Computed values

Q: What does r²SCAN give for TiTaB4 [I-4m2]?
A: The N_3d(EF) of Ti in states/(eV·Ti atom) is 0.59, the N_5d(EF) of Ta in states/(eV·Ta atom) is 0.38 and the N_2p(EF) of B in states/(eV·B atom) is 0.069.

Q: What does r²SCAN give for the 119Sn Mössbauer spectrum of monoclinic InGa6Sn2 intermetallic [C2/m]?
A: The Sn isomer shift δ (vs. CaSnO3 or SnO2) is 2.43 mm/s, the nuclear quadrupole splitting of Sn is -1.12 mm/s, the Vzz at the Sn nucleus is 12.9 ×10²¹ V/m² and the tin electric field gradient (EFG) asymmetry parameter is 0.49.

Task: estimate the r²SCAN result for orthorhombic AlGa3NAs3 [Amm2].
Answer: min. optical phonon freq. at Γ (imag. as negative) 54.19 cm⁻¹

Task: estimate the r²SCAN result for LaRhIn [P-62m].
Answer: volume per atom 23.2 A^3/atom

Task: estimate the r2SCAN+rVV10 result for tetragonal SnO (001) with an orthorhombic YCuS2 (101) overlayer.
Answer: W_sep 0.480 J/m^2, shortest interatomic distance across the interface 2.58 Å and interface dipole 0.584 eV

Q: What does HSE06 give for substitutional P on the Si site at the TiC(111)/4H-SiC(0001) interface (3.05×10¹⁴ cm⁻²) (remark: a lone dopant may differ; an idealized interface; the same calculation in r2SCAN failed its lab check on Si and Ge)?
A: The energy difference between the impurity substituting for Si in the 4H-SiC bulk region and the impurity at the main interface site (bulk minus interface) is 1.71 eV, the relative energy of the substitutional impurity on the Si site in the third atomic layer of 4H-SiC, referenced to the main interface site is 0.85 eV and the energy of the impurity substituting for Si in the first atomic layer of 4H-SiC, relative to the main interface site is 0.00 eV.

Task: estimate the r2SCAN+rVV10 result for monoclinic C2H10GaN [C2/c].
Answer: Vzz at the N nucleus -6.61 ×10²¹ V/m², nitrogen electric field gradient (EFG) asymmetry parameter 0.35, absolute value of eQV_zz/h at the nitrogen nucleus 3.27 MHz, frequency of the uppermost N NQR line 2.74 MHz, Vzz at the Ga nucleus 18.4 ×10²¹ V/m² and gallium electric field gradient (EFG) asymmetry parameter 0.13

Q: What does r²SCAN give for a vanadium dopant on an Al site in chalcopyrite AlAgTe2 (sublattice concentration 1/8)?
A: The substitution energy is 0.77 eV.

Q: What does r2SCAN+SOC give for conduction-band electrons in tetragonal platinum aluminum tantalum oxide (PtAlTaO6) [P42nm]?
A: The Seebeck coefficient α for a doping density of 1e+18/cm³ at 900 K is -652 μV/K, the Seebeck coefficient α for a doping density of 1e+19/cm³ at 900 K is -456 μV/K, the Seebeck coefficient α for a doping density of 1e+20/cm³ at 900 K is -276 μV/K and the Seebeck coefficient α for a doping density of 1e+21/cm³ at 900 K is -153 μV/K.

Task: estimate the r²SCAN result for tetragonal lanthanum gold nitride (La4Au2N) [I4/mmm].
Answer: lightness in the CIE L*a*b* color space 78, CIELAB red-green coordinate a* 1, b* coordinate in CIELAB colour space 9 and C* 9

Q: What does r²SCAN give for BaZrZn4 [P6/mmm]?
A: The DOS(EF) is 0.56 per eV per atom.

Task: estimate the r²SCAN result for monoclinic V5W7 intermetallic [C2/m].
Answer: volume-specific absorption cross-section σ_abs/V of a small sphere in H₂O (400–700 nm) 11 μm²/μm³ and volume-specific absorption cross-section σ_abs/V of a small sphere in H₂O (700–1350 nm) 4.4 μm²/μm³